{"formula": "Ba2N2Br", "sg": "C2/c", "case": "-2.4% uniaxial strain along [100], other dimensions held", "xc": "PET-MAD-S 1.6 (machine-learned potential)", "energy relative to the unstrained cell [meV/atom]": 2.703, "uniaxial stress, positive in tension [GPa]": -1.463}
{"formula": "Al₂C₂N₂", "sg": "P4̄m2", "xc": "r²SCAN", "volume [Å³ per atom]": 12.2}
{"formula": "Ti6MoPd", "sg": "I4/mmm", "xc": "r²SCAN", "reflectance (450 nm) [%]": 55, "reflectance (550 nm) [%]": 57, "reflectance (633 nm) [%]": 57, "reflectance (650 nm) [%]": 57}
{"formula": "SrPtCuZn", "sg": "R3m", "xc": "PET-OMat-S (machine-learned potential)", "lowest optical phonon at the zone centre (negative if imaginary) [cm⁻¹]": 66.22}
{"formula": "intermetallic MgAg₄Ga₃", "sg": "C2/m", "xc": "r²SCAN", "unscreened plasma energy of free electrons [eV]": 7.15, "least unscreened plasma energy over polarisations [eV]": 6.47, "lowest plasmon [eV]": 10.02, "plasmonic quality −ε1/ε2 at 633 nm": 1.4, "sunlight absorbed by an opaque piece [%]": 18, "daylight through a 10 nm film [%]": 20}
{"formula": "Ga₂ZnSeS₃", "sg": "P1", "case": "temperature: 300 K", "xc": "r²SCAN", "lattice thermal conductivity (a) [W/(m K)]": 11, "lattice thermal conductivity (b) [W/(m K)]": 11, "lattice thermal conductivity (c) [W/(m K)]": 13}
{"formula": "IrPdCuGa", "sg": "F-43m", "case": "193Ir Mössbauer spectrum", "xc": "r²SCAN", "isomer shift against Ir metal (Ir) [mm/s]": -1.19, "quadrupole splitting (Ir) [mm/s]": 0.00}
{"formula": "10M martensite GaMnNi₂", "sg": "C2/m", "xc": "r²SCAN", "electrons per atom (filled shells, Ga 4p)": 2.8, "band centre from the Fermi level (filled shells, Ga 4p) [eV]": -4.04}